DFT results

Formula	Symmetry	Case	Functional	Remark	Result
Ca2NiCuSn4(010) surface	Amm2, No. 38	slab thickness = 6.5 Å	BEEF-vdW	doubtful: it includes the strain energy of another functional's geometry	γ_surf 0.71 J/m^2
Fe5Si	P-3m1, No. 164	(0001) plane strained biaxially by -0.5%	r²SCAN+rVV10	doubtful	V/N 11.3 Å³ per atom
Ta2Ru4ZnSn	P4/mmm	(111) surface	r²SCAN	-	γ_surf 2.69 J/m^2
wolframite-type GaTaO4	P2/c	interstitial H, in the growth that favours it most	r²SCAN with HSE06 band edges	further charges may be stable	defect formation energy E^f for a mid-gap Fermi level 0.03 eV
CoRh2Pt	I-4m2	-	r²SCAN with spin–orbit coupling	-	Co orbital magnetic moment (spin quantization axis along c) 0.084 Bohr magnetons; Co orbital moment for magnetization along the a axis 0.081 Bohr magnetons; Pt orbital moment for magnetization along the a axis 0.044 Bohr magnetons
Na3PaSn2Te6	C2/m, No. 12	-	HSE06	-	calculated band gap 1.39 eV
CoPtCu	Imm2, No. 44	-	EAM (force field)	-	minimum optical phonon frequency ω_min at the Γ point (imaginary modes negative) 113.6 1/cm
Ba2Zn3F10	C2/m	-	r²SCAN	-	ν of the strongest IR band 205 1/cm; absolute infrared intensity of the most intense band 413 km/mol; ΣI_IR 3335 km/mol; max. polar LO freq. 505 1/cm
BiS2	P21, No. 4	electron transport	HSE06 with spin–orbit coupling	-	maximum PF/τ at 300 K 5.1 ×10¹⁰ W/(m K² s); maximum PF/τ at 600 K 17 ×10¹⁰ W/(m K² s); maximum PF/τ at 900 K 32 ×10¹⁰ W/(m K² s)
SrIn2I4	C2/m, No. 12	-	GGA-PBEsol	-	calculated band gap 2.20 eV
Sr6TiO8	Fm-3m	Ba substituting for Sr, 1 in 12	LDA	doubtful: it includes the strain energy of another functional's geometry	energy of substitution 0.90 eV
Tl3OAt	P63/mmc, No. 194	-	r²SCAN shifted to the HSE06 gap with spin–orbit coupling	-	calculated absorption onset energy minus bandgap 0.03 eV; direct absorption edge (α = 10 μm⁻¹) 1.90 eV; absorption coefficient at 589 nm from direct transitions 22 per μm; theoretical maximum power conversion efficiency of a 0.5 μm thick solar cell from direct absorption 31.9 %
Hf6MnSn2	P-62m, No. 189	-	r²SCAN	-	distance between the nearest hafnium and manganese atoms 2.62 Å; distance between the nearest hafnium and tin atoms 2.99 Å
Bi2FeSbO8	Cmmm, No. 65	-	r²SCAN+U	-	site-resolved magnetic moment (Bi) -0.04 Bohr magnetons; site-resolved magnetic moment (Fe) 3.92 Bohr magnetons
SrCuZn2In	Imm2, No. 44	-	HSE06	-	formation energy from the elements -0.22 eV/atom
MgIn2Te4	I-4	-	Boltzmann equation in r²SCAN+rVV10	-	off-diagonal share of the lattice thermal conductivity at 300 K from r2SCAN Boltzmann transport 1.35 %; κL anisotropy (max/min) at 300 K from the r²SCAN phonon BTE 1.21; r2SCAN BTE phonon thermal conductivity κph in the direction of poorest heat conduction at 300 K 2.62 W/(m·K); average phonon broadening relative to mode frequency at 300 K from the BTE with the r2SCAN functional 1.09 %; κl,avg (300 K, phonon BTE, r2SCAN) 2.80 W/(m·K)